Calculated properties

1. YCr2B6 (Immm, orthorhombic): r2SCAN meta-GGA computed band gap 0.0 eV
2. ZrGexSi1−xO4 (x = 0.65) (I4_1/a, tetragonal), random-alloy phase: HSE06 hybrid DFT computed band gap 5.8 eV
3. Sr2ZrPt3Sb4 (P-4m2), +2.4% biaxial strain in the (001) plane, other dimensions held: HSE06 hybrid DFT computed band gap 0.0 eV
4. Ba2V3O8(OH) (P2_1/m, monoclinic): HSE06 hybrid DFT computed band gap 3.1 eV